Computed values

compound & symmetry & functional & result \\
\hline
Ta₃NbSi₂ & Cmmm & DFT (r2SCAN) & cell volume V 385.9 Å³; number of formula units Z 4 \\
Co₂Si(P₂O₇)₂ & C2/c & r2SCAN+U & cell volume V 1003 Å³; number of formula units Z 4; volume per atom 11.94 Å³ \\
Li₃UO₄ & I4/mmm & r2SCAN+U & cell volume V (Z = 2) 167.4 Å³; volume per atom 10.46 Å³ \\
LiLaC₄ & P4/mmm & DFT (r2SCAN) & cell volume V 102.6 Å³; number of atoms in the cell 6 \\
tetragonal V₂O(PO₄) & - & DFT (r2SCAN) & cell volume V 359.0 Å³; number of atoms in the cell 32 \\
NaCl-type NdN & - & RPBE & cell volume V 140.9 Å³; number of atoms in the cell 8; volume per atom 17.61 Å³ \\
Ba4Sn11Ge & Imm2 & DFT (PBEsol) & cell volume V 949.0 Å³; number of formula units Z 2 \\
CuTiF₇ & Imma & DFT (r2SCAN) & cell volume V (Z = 4) 486.7 Å³ \\
TiGeSi & Fdd2 & DFT (r2SCAN) & cell volume V (24 atoms) 357.2 Å³ \\
SrCaGa & P4/nmm & DFT (r2SCAN) & cell volume V (6 atoms) 202.8 Å³; volume per atom 33.80 Å³ \\
Ca₄Zn₃In & I4/mmm & DFT (r2SCAN) & cell volume V 407.5 Å³; number of atoms in the cell 16 \\
ZrNi₂ & Fd3̄m & DFT (r2SCAN) & cell volume V 330.5 Å³; number of atoms in the cell 24 \\
double perovskite Sr₂CaIrO₆ & - & DFT (r2SCAN) & cell volume V 275.2 Å³; number of formula units Z 2 \\
CoCrMoO₆ & P4̄2₁m & DFT (r2SCAN) & cell volume V (Z = 2) 176.6 Å³ \\
SrCaAu₂Sn₂ & P3̄m1 & DFT (r2SCAN) & cell volume V 153.4 Å³; number of atoms in the cell 6 \\
HfZrAg & I4mm & MS-PBEl & cell volume V (Z = 2) 124.5 Å³ \\
L21 Fe₂TiSn & - & r2SCAN+rVV10 & cell volume V (16 atoms) 228.0 Å³; volume per atom 14.25 Å³ \\
AlGaN₂ & P3̄m1 & MACE-MPA-0 (machine-learned potential) & cell volume V 108.0 Å³; number of formula units Z 3; volume per atom 9.003 Å³ \\
NiAl2 & Immm & DFT-LDA & cell volume V 75.35 Å³; number of atoms in the cell 6 \\
HfZrO4 & P21 & DFT (r2SCAN) & cell volume V 140.0 Å³; number of atoms in the cell 12; volume per atom 11.67 Å³ \\
NiAu₃ & I4/mmm & DFT-LDA & cell volume V 119.7 Å³; number of formula units Z 2; volume per atom 14.96 Å³ \\
Y5ScP2As3Sb & Cm & DFT (PBEsol) & cell volume V 560.2 Å³; number of formula units Z 2 \\
TiNb₃V₂Bi₂ & I4mm & DFT (r2SCAN) & cell volume V (Z = 2) 294.4 Å³ \\
TaS₂ & R3̄m & DFT-LDA & cell volume V (hexagonal axes) 166.8 Å³; number of atoms in the cell 9; volume per atom 18.54 Å³ \\
Ga4TeSeS2 & P3m1 & PBE+D3(BJ) & cell volume V 195.3 Å³; number of formula units Z 1 \\
Ti₅C₂N₃ & P6̄m2 & hybrid DFT (HSE06) & cell volume V (10 atoms) 99.61 Å³ \\
BaCuSnO₄ & I4mm & DFT (PBEsol) & cell volume V 189.9 Å³; number of atoms in the cell 14 \\
Ti2CSn & R-3m & DFT (PBEsol) & cell volume V (hexagonal axes) 176.8 Å³; number of atoms in the cell 12 \\
MnVPAs & P3m1 & DFT (PBEsol) & cell volume V 53.69 Å³; number of formula units Z 1; volume per atom 13.42 Å³ \\
Mo₃WS₁₂ & P4 & HSE06+D3 & cell volume V 382.5 Å³; number of formula units Z 1 \\
perovskite LaRhO₃ & - & revTPSS & cell volume V (20 atoms) 250.0 Å³ \\
Ge₂NbO₆ & C2/c & DFT (r2SCAN) & cell volume V 779.8 Å³; number of atoms in the cell 72 \\